Computed values

La6Mg23P (Fm-3m)
functional: DFT-r2SCAN
isochoric molar heat capacity at 50 K: 204 J/(mol K)
isochoric molar heat capacity at 100 K: 471 J/(mol K)
isochoric molar heat capacity at 200 K: 657 J/(mol K)
isochoric molar heat capacity at 298 K: 705 J/(mol K)
isochoric molar heat capacity at 600 K: 738 J/(mol K)
isochoric molar heat capacity at 1000 K: 744 J/(mol K)

dorallcharite (TlFe3(SO4)2(OH)6)
functional: r2SCAN+U
isochoric molar heat capacity at 50 K: 70 J/(mol K)
isochoric molar heat capacity at 100 K: 166 J/(mol K)
isochoric molar heat capacity at 200 K: 304 J/(mol K)
isochoric molar heat capacity at 298 K: 395 J/(mol K)
isochoric molar heat capacity at 600 K: 520 J/(mol K)
isochoric molar heat capacity at 1000 K: 575 J/(mol K)

LiClO4·3H2O (P63mc)
functional: r2SCAN+rVV10
isochoric molar heat capacity at 50 K: 40 J/(mol K)
isochoric molar heat capacity at 100 K: 90 J/(mol K)
isochoric molar heat capacity at 200 K: 164 J/(mol K)
isochoric molar heat capacity at 298 K: 210 J/(mol K)
isochoric molar heat capacity at 600 K: 274 J/(mol K)
isochoric molar heat capacity at 1000 K: 309 J/(mol K)

perovskite KUO3
functional: r2SCAN+U
isochoric molar heat capacity at 50 K: 26.5 J/(mol K)
isochoric molar heat capacity at 100 K: 62.5 J/(mol K)
isochoric molar heat capacity at 200 K: 96.0 J/(mol K)
isochoric molar heat capacity at 298 K: 108.5 J/(mol K)
isochoric molar heat capacity at 600 K: 120.0 J/(mol K)
isochoric molar heat capacity at 1000 K: 123.0 J/(mol K)

YPt4In4 (P63/mmc)
functional: DFT-r2SCAN
isochoric molar heat capacity at 50 K: 107.1 J/(mol K)
isochoric molar heat capacity at 100 K: 178.2 J/(mol K)
isochoric molar heat capacity at 200 K: 210.6 J/(mol K)
isochoric molar heat capacity at 298 K: 218.7 J/(mol K)
isochoric molar heat capacity at 600 K: 223.2 J/(mol K)
isochoric molar heat capacity at 1000 K: 224.1 J/(mol K)

polar LiOsO3
functional: DFT-r2SCAN
isochoric molar heat capacity at 50 K: 9.0 J/(mol K)
isochoric molar heat capacity at 100 K: 31.0 J/(mol K)
isochoric molar heat capacity at 200 K: 70.5 J/(mol K)
isochoric molar heat capacity at 298 K: 92.0 J/(mol K)
isochoric molar heat capacity at 600 K: 114.5 J/(mol K)
isochoric molar heat capacity at 1000 K: 121.0 J/(mol K)

SrTiF6·2H2O (P21/c)
functional: DFT-r2SCAN
isochoric molar heat capacity at 50 K: 56 J/(mol K)
isochoric molar heat capacity at 100 K: 122 J/(mol K)
isochoric molar heat capacity at 200 K: 200 J/(mol K)
isochoric molar heat capacity at 298 K: 241 J/(mol K)
isochoric molar heat capacity at 600 K: 287 J/(mol K)
isochoric molar heat capacity at 1000 K: 308 J/(mol K)

gamma-Si3N4
functional: DFT-r2SCAN
isochoric molar heat capacity at 50 K: 0.7 J/(mol K)
isochoric molar heat capacity at 100 K: 10.5 J/(mol K)
isochoric molar heat capacity at 200 K: 52.5 J/(mol K)
isochoric molar heat capacity at 298 K: 91.0 J/(mol K)
isochoric molar heat capacity at 600 K: 144.9 J/(mol K)
isochoric molar heat capacity at 1000 K: 163.1 J/(mol K)
experiment: Si3N4 (P63/m): heat capacity 98 J/(mol K) (ceramic, hot-pressed, >95% Si3N4)

Ge2SeS (P21/m)
functional: r2SCAN+rVV10
isochoric molar heat capacity at 50 K: 34.4 J/(mol K)
isochoric molar heat capacity at 100 K: 65.6 J/(mol K)
isochoric molar heat capacity at 200 K: 88.0 J/(mol K)
isochoric molar heat capacity at 298 K: 94.0 J/(mol K)
isochoric molar heat capacity at 600 K: 98.4 J/(mol K)
isochoric molar heat capacity at 1000 K: 99.2 J/(mol K)

Zn2NiSeO6 (C2/c)
functional: r2SCAN+U
isochoric molar heat capacity at 50 K: 24 J/(mol K)
isochoric molar heat capacity at 100 K: 70 J/(mol K)
isochoric molar heat capacity at 200 K: 142 J/(mol K)
isochoric molar heat capacity at 298 K: 185 J/(mol K)
isochoric molar heat capacity at 600 K: 229 J/(mol K)
isochoric molar heat capacity at 1000 K: 242 J/(mol K)

Nd2TeS2 (P-3m1)
functional: r2SCAN+rVV10
isochoric molar heat capacity at 50 K: 46.5 J/(mol K)
isochoric molar heat capacity at 100 K: 83.0 J/(mol K)
isochoric molar heat capacity at 200 K: 110.0 J/(mol K)
isochoric molar heat capacity at 298 K: 117.5 J/(mol K)
isochoric molar heat capacity at 600 K: 123.0 J/(mol K)
isochoric molar heat capacity at 1000 K: 124.0 J/(mol K)

TiCrP (P-62m)
functional: DFT-r2SCAN
isochoric molar heat capacity at 50 K: 4.8 J/(mol K)
isochoric molar heat capacity at 100 K: 24.6 J/(mol K)
isochoric molar heat capacity at 200 K: 52.5 J/(mol K)
isochoric molar heat capacity at 298 K: 63.3 J/(mol K)
isochoric molar heat capacity at 600 K: 71.7 J/(mol K)
isochoric molar heat capacity at 1000 K: 73.8 J/(mol K)

Ca2AlMoO6 (P21/c)
functional: r2SCAN+U
isochoric molar heat capacity at 50 K: 17 J/(mol K)
isochoric molar heat capacity at 100 K: 68 J/(mol K)
isochoric molar heat capacity at 200 K: 147 J/(mol K)
isochoric molar heat capacity at 298 K: 189 J/(mol K)
isochoric molar heat capacity at 600 K: 231 J/(mol K)
isochoric molar heat capacity at 1000 K: 242 J/(mol K)

In2O3 (Pbcn)
functional: DFT-r2SCAN
isochoric molar heat capacity at 50 K: 15.5 J/(mol K)
isochoric molar heat capacity at 100 K: 42.0 J/(mol K)
isochoric molar heat capacity at 200 K: 80.5 J/(mol K)
isochoric molar heat capacity at 298 K: 99.5 J/(mol K)
isochoric molar heat capacity at 600 K: 117.5 J/(mol K)
isochoric molar heat capacity at 1000 K: 122.0 J/(mol K)
experiment: In2O3 (Ia-3): heat capacity 92 J/(mol K) (298.15 K)

AgScZrSe4 (Imma)
functional: r2SCAN+rVV10
isochoric molar heat capacity at 50 K: 63.7 J/(mol K)
isochoric molar heat capacity at 100 K: 121.1 J/(mol K)
isochoric molar heat capacity at 200 K: 157.5 J/(mol K)
isochoric molar heat capacity at 298 K: 166.6 J/(mol K)
isochoric molar heat capacity at 600 K: 172.2 J/(mol K)
isochoric molar heat capacity at 1000 K: 173.6 J/(mol K)

CaRuO3 (Cmcm)
functional: DFT-r2SCAN
isochoric molar heat capacity at 50 K: 8.0 J/(mol K)
isochoric molar heat capacity at 100 K: 33.0 J/(mol K)
isochoric molar heat capacity at 200 K: 75.0 J/(mol K)
isochoric molar heat capacity at 298 K: 96.5 J/(mol K)
isochoric molar heat capacity at 600 K: 116.5 J/(mol K)
isochoric molar heat capacity at 1000 K: 121.5 J/(mol K)